Simulation summary

1. cubic Laves phase LaAl2: DFT (r2SCAN) conventional cell volume (Z = 8) 538.1 Å³
2. CaSbO2I (I4mm): DFT (r2SCAN) conventional cell volume 206.6 Å³, number of atoms in the cell 10
3. Mg4S2SeTe (P3m1): MACE-MPA-0 (machine-learned potential) conventional cell volume 215.4 Å³, number of formula units Z 1
4. HfTi2N3 (I4/mmm): DFT (PBE) conventional cell volume (Z = 2) 124.9 Å³